Compound, Space group, Functional, Remark, Piezoelectric stress coefficient (e11) [C/m²], Piezoelectric stress coefficient (e12) [C/m²], Piezoelectric stress coefficient (e13) [C/m²], Piezoelectric stress coefficient (e14) [C/m²], Piezoelectric stress coefficient (e15) [C/m²], Piezoelectric stress coefficient (e16) [C/m²]
triclinic ordered Ge₀.₁₈₇₅Si₀.₈₁₂₅, P1, r2SCAN, signs depend on the cell's orientation, 0.00, 0.00, 0.00, 0.00, 0.00, 0.00